{"formula": "amorphous Ta51Ti49", "xc": "r2SCAN", "remark": "a learned potential made the glass; some cells are partly ordered", "Kubo-Greenwood resistivity at 300 K [μΩ cm]": 150}
{"formula": "amorphous Ni₆₄B₃₆", "xc": "r2SCAN", "remark": "a learned potential made the glass", "Kubo-Greenwood resistivity at 300 K [μΩ cm]": 146}